Task: estimate the r2SCAN+rVV10 result for Cs2SeCl6 (cesium hexachloroselenate) in Fm-3m.
Answer: single-axis rms displacement u_rms (Cs, 0 K) 0.050 Å, single-axis rms displacement u_rms (Se, 0 K) 0.045 Å and single-axis rms displacement u_rms (Cl, 0 K) 0.064 Å

Q: What does r2SCAN give for ZnMnInS4 in Imma?
A: The single-axis rms displacement u_rms (Zn, 0 K) is 0.048 Å, the single-axis rms displacement u_rms (Mn, 0 K) is 0.046 Å, the single-axis rms displacement u_rms (In, 0 K) is 0.041 Å and the single-axis rms displacement u_rms (S, 0 K) is 0.052 Å.

Task: estimate the r2SCAN result for YbPdH3 in Pm-3m.
Answer: single-axis rms displacement u_rms (Yb, 0 K) 0.036 Å, single-axis rms displacement u_rms (Pd, 0 K) 0.039 Å and single-axis rms displacement u_rms (H, 0 K) 0.154 Å

Task: estimate the r2SCAN+rVV10 result for ordered Mg0.5Cd0.5SnAs2 in I-4.
Answer: single-axis rms displacement u_rms (Mg, 0 K) 0.061 Å, single-axis rms displacement u_rms (Cd, 0 K) 0.047 Å, single-axis rms displacement u_rms (Sn, 0 K) 0.040 Å and single-axis rms displacement u_rms (As, 0 K) 0.044 Å

Task: estimate the r2SCAN result for CuCoPtS4 in Imma.
Answer: single-axis rms displacement u_rms (Cu, 0 K) 0.047 Å, single-axis rms displacement u_rms (Co, 0 K) 0.036 Å, single-axis rms displacement u_rms (Pt, 0 K) 0.027 Å and single-axis rms displacement u_rms (S, 0 K) 0.044 Å

Task: estimate the r2SCAN result for MgFe6Ge6 in P6/mmm.
Answer: single-axis rms displacement u_rms (Mg, 0 K) 0.064 Å, single-axis rms displacement u_rms (Fe, 0 K) 0.040 Å and single-axis rms displacement u_rms (Ge, 0 K) 0.040 Å

Q: What does r2SCAN give for SrCuScS3 in Cmcm?
A: The single-axis rms displacement u_rms (Sr, 0 K) is 0.046 Å, the single-axis rms displacement u_rms (Cu, 0 K) is 0.049 Å, the single-axis rms displacement u_rms (Sc, 0 K) is 0.047 Å and the single-axis rms displacement u_rms (S, 0 K) is 0.050 Å.

Task: estimate the r2SCAN result for CaSiP2 in P41212.
Answer: single-axis rms displacement u_rms (Ca, 0 K) 0.056 Å, single-axis rms displacement u_rms (Si, 0 K) 0.049 Å and single-axis rms displacement u_rms (P, 0 K) 0.052 Å

Q: What does r2SCAN give for Li2SiF6 (lithium hexafluorosilicate) in P321?
A: The single-axis rms displacement u_rms (Li, 0 K) is 0.090 Å, the single-axis rms displacement u_rms (Si, 0 K) is 0.044 Å and the single-axis rms displacement u_rms (F, 0 K) is 0.060 Å.

Q: What does r2SCAN+rVV10 give for K2Sc2SnS6 in C2/m?
A: The single-axis rms displacement u_rms (K, 0 K) is 0.063 Å, the single-axis rms displacement u_rms (Sc, 0 K) is 0.049 Å, the single-axis rms displacement u_rms (Sn, 0 K) is 0.038 Å and the single-axis rms displacement u_rms (S, 0 K) is 0.052 Å.

Q: What does r2SCAN give for MgAs4 in P4_12_12?
A: The single-axis rms displacement u_rms (Mg, 0 K) is 0.065 Å and the single-axis rms displacement u_rms (As, 0 K) is 0.042 Å.

Task: estimate the r2SCAN+rVV10 result for CuMn2InSe4 in I-42m.
Answer: single-axis rms displacement u_rms (Cu, 0 K) 0.056 Å, single-axis rms displacement u_rms (Mn, 0 K) 0.052 Å, single-axis rms displacement u_rms (In, 0 K) 0.043 Å and single-axis rms displacement u_rms (Se, 0 K) 0.045 Å